Task: estimate the r2SCAN result for CuGeIrS$_{4}$ [Imma, No. 74].
Answer: shortest Cu–S distance 2.30 angstrom, shortest Ir–S distance 2.36 angstrom and shortest Ge–S distance 2.38 angstrom

Q: What does r²SCAN+rVV10 give for TaBiS$_{4}$ [C2/m, No. 12]?
A: The shortest Ta–S distance is 2.42 angstrom and the shortest Bi–S distance is 2.74 angstrom.